Calculated properties

Crystal & Space group & Method & Result \\
\hline
Ga$_{2}$B$_{4}$N$_{3}$P$_{3}$ & Amm2, #38 & PET-OMAD-S+D3(BJ) (machine-learned potential) & conventional cell volume 316.0 Å³; number of atoms in the cell 24 \\
Fe$_{6}$Co & I4/mmm, #139 & EAM (force field) & unit cell volume 162.9 Å³; number of formula units Z 2; volume per atom 11.64 Å³ \\
C$_{7}$H$_{8}$Se & P2$_{1}$, #4 & HSE06+D3 & unit-cell volume (Z = 2) 350.3 Å³ \\
CoCuSn2 & Pmn21 & PET-OMat-S (machine-learned potential) & volume of the conventional unit cell (Z = 2) 137.6 Å³ \\
KCu$_{2}$NbS$_{4}$ & P2, #3 & r2SCAN+rVV10 & unit-cell volume 195.3 Å³; number of atoms in the cell 8 \\
LaPdCuSn$_{2}$ & P4/nmm, #129 & r²SCAN & volume of the unit cell (Z = 2) 221.5 Å³; volume per atom 22.15 Å³ \\
MgBeHg2Te4 & P3m1 & AM05 & conventional cell volume (Z = 1) 253.1 Å³ \\
Tl2Ga2Se3Te & P3m1 & PBE+D3(BJ) & unit-cell volume 227.4 Å³; number of atoms in the cell 8 \\